Computed values

Task: estimate the HSE06 hybrid DFT result for Tl5CoCl8 [I-4m2].
Answer: largest magnitude of the magnetisation integrated over one Co-centred atomic sphere 2.91 μ_B and largest magnitude of the magnetisation integrated over one Cl-centred atomic sphere 0.15 μ_B

Task: estimate the r2SCAN+rVV10 result for La$_3$NBr$_6$ [Pbca].
Answer: electron density-of-states effective mass 11 m_0, effective DOS N$_c$ (T = 300 K) 9e+20 cm^-3, energy difference between the first and second conduction bands 0.00 eV, hole effective mass 3.4 m_0, hole DOS mass m$_{dh}$ 3.8 m_0 and hole effective density of states (Nv) at 300 K 1.9e+20 cm^-3

Task: estimate the vdW-DF3-opt1 result for ordered Hf$_{0.5}$Zr$_{0.5}$RuSb [P$\bar{4}$m2].
Answer: mean atomic volume 20.6 Å3/atom

Q: What does r2SCAN+rVV10 give for InAlP2Se8 [P222]?
A: The zz component of the In electric-field-gradient tensor in its principal axis system is -7.15 ×10²¹ V/m², the In quadrupolar asymmetry parameter η$_Q$ is 0.54, the size of the In NMR quadrupolar coupling C$_Q$ is 133 MHz, the highest In NQR frequency is 21.7 MHz, the zz component of the Al electric-field-gradient tensor in its principal axis system is 1.11 ×10²¹ V/m² and the Al quadrupolar asymmetry parameter η$_Q$ is 0.66.

Task: estimate the r2SCAN meta-GGA result for SrCa2MgRh [P4/mmm].
Answer: number of electrons outside the atoms per formula unit 0.25

Q: What does AFQMC on the volume (with the RPA's size correction) give for NaYZn$_2$F$_8$ [I422]?
A: The B$_0$ (AFQMC) is 63.2 GPa, the V$_0$ (AFQMC) is 12.14 Å3/atom and the relative AFQMC correction to the equilibrium volume is -1.0 %.

Task: estimate the r2SCAN meta-GGA result for Co2AuAl3 [P4/mmm].
Answer: ε″ (interband, 3 eV) 13 and ε″ (interband, 5 eV) 10

Task: estimate the r2SCAN meta-GGA result for Sr$_2$CaZn$_9$ [R$\bar{3}$m].
Answer: plasma frequency 4.82 eV, root-mean-square Fermi velocity 6.87 ×10⁵ m/s, bulk resistivity × electron mean free path 15.6 ×10⁻¹⁶ Ω m², lowest Drude plasma frequency 4.44 eV, largest intraband plasma frequency 5.00 eV and resistivity–mean free path product along the best axis 14.7 ×10⁻¹⁶ Ω m²

Task: estimate the r2SCAN meta-GGA result for HfPtSi$_2$ [Cmcm].
Answer: hafnium 5d occupation number per atom 3.2, occupied Hf 5d band center relative to the Fermi level -3.03 eV, platinum 5d occupation number per atom 8.9, occupied Pt 5d band center relative to the Fermi level -5.33 eV, silicon 3p occupation number per atom 2.9 and occupied Si 3p band center relative to the Fermi level -5.15 eV

Task: estimate the r2SCAN+rVV10 shifted to the HSE06 gap result for Na$_2$PmPuTe$_4$ [P2/m] (remark: 4f levels left out).
Answer: computed blueshift of the absorption onset from the bandgap 0.20 eV, direct optical absorption onset E$_{onset}$ at 10 μm⁻¹ 2.59 eV, 589 nm absorption coefficient due to k-conserving transitions 4.3 per μm and ideal solar cell efficiency for a 0.5 μm thick absorber with direct absorption only 22.1 %

Q: What does r2SCAN+U give for YCrO$_3$ [C2/c]?
A: The hull distance is 53 meV per atom and the calculated density is 5.69 g/cm^3.
Measurements on YCrO3 (perovskite, Pnma) find a density of 5.746 g/cm³ (from unit-cell volume).

Q: What does r2SCAN meta-GGA give for Mg3PdIn [C2/m]?
A: The reflection dip wavelength λ$_{dip}$ is 650 nm and the reflectivity at the bottom of the spectral dip is 62 %.

Task: estimate the r2SCAN+U + spin-orbit coupling result for Li2NiO3 [C2/m].
Answer: undoped Seebeck coefficient at 900 K in the density-of-states scattering model -435 μV/K

Task: estimate the r2SCAN shifted to the HSE06 gap result for Li$_2$PbGeS$_4$ [I$\bar{4}$2m].
Answer: direct optical absorption onset E$_{onset}$ at 1 μm⁻¹ 3.09 eV, computed blueshift of the absorption onset from the bandgap 0.04 eV, direct optical absorption onset E$_{onset}$ at 10 μm⁻¹ 3.23 eV, 589 nm absorption coefficient due to k-conserving transitions 0.00 per μm and ideal solar cell efficiency for a 0.5 μm thick absorber with direct absorption only 3.5 %

Q: What does r2SCAN meta-GGA give for La$_2$Ga$_3$Sn$_3$ [Pmmm]?
A: The mean La Bader volume is 22.6 Å^3, the mean Ga Bader volume is 22.6 Å^3 and the mean Sn Bader volume is 28.8 Å^3.

Q: What does r2SCAN + spin-orbit coupling give for Sr$_4$BiNTe [I4mm] (remark: The undoped crystal's own electrons and holes change the coefficient by 10 μV/K or more up to 10¹⁸ per cm³ at 900 K, and the second set's often at heavier doping and lower temperature too. Those values hang on the gap, and on giving electrons and holes the same relaxation time. r2SCAN usually makes a gap too narrow. HSE06 gives these bands a gap of 0.94 eV)?
A: The intrinsic electrical conductivity in the a direction divided by the relaxation time at 600 K is 0.0036 ×10¹⁸ per Ω m s, the intrinsic electrical conductivity in the a direction divided by the relaxation time at 900 K is 0.070 ×10¹⁸ per Ω m s, the undoped conductivity σ along lattice vector c divided by scattering time τ at 600 K is 0.0012 ×10¹⁸ per Ω m s and the undoped conductivity σ along lattice vector c divided by scattering time τ at 900 K is 0.023 ×10¹⁸ per Ω m s.

Q: What does PBE0 give for Si-site C (CSi) in beta-Si$_3$N$_4$?
A: The metastable (0/-) thermodynamic transition level above the valence band edge is 4.70 eV, the metastable (-/2-) thermodynamic transition level above the valence band edge is 4.59 eV and the metastable (2-/3-) thermodynamic transition level above the valence band edge is 5.80 eV.

Task: estimate the r2SCAN meta-GGA result for TiGaBr$_6$ [R$\bar{3}$].
Answer: lowest q = 0 optical phonon frequency ν$_{opt}$ (minus sign if imaginary) 40.80 cm^-1

Q: What does HSE06 + spin-orbit coupling give for holes in AgAuAl2O4 [P-6m2]?
A: The S at carrier concentration 1e+18 cm⁻³ and T = 300 K is 618 μV/K, the S at carrier concentration 1e+19 cm⁻³ and T = 300 K is 420 μV/K, the S at carrier concentration 1e+20 cm⁻³ and T = 300 K is 227 μV/K and the S at carrier concentration 1e+21 cm⁻³ and T = 300 K is 65 μV/K.

Q: What does r2SCAN+U give for MgCr$_3$(SO$_4$)$_3$(SeO$_4$)$_3$ [P1]?
A: The saturation magnetic polarisation J$_s$ is 0.21 T.

Q: What does HSE06, on the structure from r2SCAN+rVV10 give for tetragonal PdTl4I6 [P4/mnc]?
A: The HSE06 electronic dielectric constant is 6.32.

Q: What does r2SCAN meta-GGA give for ordered Mg$_{0.25}$Hg$_{0.25}$Zn$_{0.5}$S [I$\bar{4}$2m]?
A: The elastic stiffness constant C$_{11}$ is 85.4 GPa, the elastic stiffness constant C$_{12}$ is 57.4 GPa, the elastic stiffness constant C$_{13}$ is 58.4 GPa, the elastic stiffness constant C$_{33}$ is 93.0 GPa, the elastic stiffness constant C$_{44}$ is 33.9 GPa and the elastic stiffness constant C$_{66}$ is 37.1 GPa.

Q: What does HSE06 + spin-orbit coupling give for p-type transport in KNa$_2$AuO$_2$ [Pnnm] (remark: The holes are so heavy that they may hop rather than move in bands, which the calculation assumes)?
A: The maximum power factor divided by relaxation time at 300 K is 6.8 ×10¹⁰ W/(m K² s), the maximum power factor divided by relaxation time at 600 K is 5.7 ×10¹⁰ W/(m K² s) and the maximum power factor divided by relaxation time at 900 K is 5.2 ×10¹⁰ W/(m K² s).

Q: What does r2SCAN meta-GGA give for Sc$_4$BiAsSe$_2$ [P2/m]?
A: The computed bandgap is 0.00 eV.